[r2SCAN] orthorhombic YTiFe10 (Pmmm): number of 4d electrons per yttrium atom in filled states = 2.4, normalized first moment of the occupied Y 4d projected density of states about EF = -2.23 eV, number of 3d electrons per titanium atom in filled states = 2.8, normalized first moment of the occupied Ti 3d projected density of states about EF = -1.83 eV, number of 3d electrons per iron atom in filled states = 6.8, normalized first moment of the occupied Fe 3d projected density of states about EF = -2.44 eV